With r2SCAN, we obtain for Sr2NiIn2 (space group C2/m) an interband ε2 (3 eV) of 6.7 and an interband ε2 (5 eV) of 4.0.

With HSE06 + SOC, we obtain for holes in breyite (CaSiO3) (space group P-1) a highest power factor over relaxation time (300 K) of 15 ×10¹⁰ W/(m K² s), a highest power factor over relaxation time (600 K) of 15 ×10¹⁰ W/(m K² s) and a highest power factor over relaxation time (900 K) of 14 ×10¹⁰ W/(m K² s).

Calculations on H5NCl2 (space group Imm2, No. 44) (P = 4 GPa) with rVV10 yield a computed smallest direct gap of 5.614 eV.

With r2SCAN, we obtain for SrNb6O16 (space group Amm2, No. 38) an electrons per atom (filled shells, Nb 4d) of 2.5, a band centre from the valence band top (filled shells, Nb 4d) of -4.05 eV, an electrons per atom (filled shells, O 2p) of 4.9 and a band centre from the valence band top (filled shells, O 2p) of -2.65 eV.

With r2SCAN+rVV10 with HSE06 band edges, we obtain for Sr on the Ag site in AgIn2SbTe2 (space group Cmc21, No. 36) a transition level above valence band (+1/0) of 0.47 eV and a transition level below conduction band (+1/0) of 0.01 eV.

With r2SCAN+rVV10, we obtain for Zr2SnN4(311) (space group Fd-3m, No. 227) a surface energy of 1.91 J/m2.

With r2SCAN, we obtain for CaSnV2O8 (space group C2/m) a bulk modulus of 67 GPa.

With OFR2, we obtain for WHf2S6 (space group P-31m, No. 162) a volume of 19.9 Å³/atom.

With the study of doping limits (r2SCAN, against HSE06's band edges), we obtain for Sr3Zn4As2O4 (space group I4/mmm, No. 139) a p-type doping limit above the valence-band top of 0.30 eV and a n-type doping limit below the conduction-band bottom of 0.03 eV.

With diffusion Monte Carlo on cohesion (with LDA's fixed nodes), we obtain for KH (space group Fm-3m) a cohesive energy by diffusion Monte Carlo of 1.93 eV per atom. In the lab, it shows a cohesive energy of 1.89 eV per atom.

Calculations on Nb5W4Mn (space group P4/mmm) with r2SCAN yield an absorption of a small sphere in water (400 to 700 nm) of 12 μm²/μm³ and an absorption of a small sphere in water (700 to 1350 nm) of 3.8 μm²/μm³.

With r2SCAN+rVV10 with HSE06 band edges, we obtain for GaAs(111)B/Zn3Mo2O9(001) a valence offset (film less substrate) of 3.52 eV and a conduction offset (film less substrate) of 0.419 eV.

With r2SCAN, we obtain for a TiSi2/Ge(100) Schottky contact an interface energy of 1.27 J/m².

Calculations on Pb2Cu7(AsO4)6 (space group P-1, No. 2) with r2SCAN yield a volume of 12.5 Å³/atom.

With r2SCAN+rVV10, we obtain for YPSe2S2 (space group P-1, No. 2) (at 300 kelvin) a frequency below which heat is carried in 100 nm grains (50%) of 36 cm-1 and a frequency below which heat is carried in 100 nm grains (90%) of 122 cm-1.

Calculations on CB electrons in Ca2MgO3 (space group P-3m1, No. 164) with HSE06 + SOC yield a Seebeck coefficient at 300 K (doping 1e+18 per cm³) of -551 μV/K, a Seebeck coefficient at 300 K (doping 1e+19 per cm³) of -354 μV/K, a Seebeck coefficient at 300 K (doping 1e+20 per cm³) of -169 μV/K and a Seebeck coefficient at 300 K (doping 1e+21 per cm³) of -49 μV/K.